Calculated properties

crystal	space group	case	method	remark	surface energy per unit area [J/m^2]
orthorhombic gadolinium orthoferrite (012) surface	-	-	r2SCAN	-	1.41
NbGaPb$_2$O$_6$ (2$\bar{1}$$\bar{1}$3) surface	No. 146	-	r2SCAN	-	0.92
W$_3$Nb$_5$ (103) surface	No. 123	-	r2SCAN	-	2.82
BiOS (101) surface	No. 139	Bi termination above O	r2SCAN+rVV10	-	0.65
GaPdRuZr (100) surface	No. 119	6.3-Å-thick slab	r2SCAN+D3(BJ)-ATM	-	2.18
Sb$_2$As (10$\bar{1}$1) surface	No. 164	-	r2SCAN+rVV10	perhaps lowered by a distortion	0.34
Sn$_2$AlLa$_9$ (101) surface	No. 123	a half layer of La termination above LaSn, 2 La and LaAl	r2SCAN	-	0.89
CoIrLaO$_6$ (11$\bar{2}$0) surface	No. 149	7.6-Å-thick slab	PBEsol	doubtful	1.25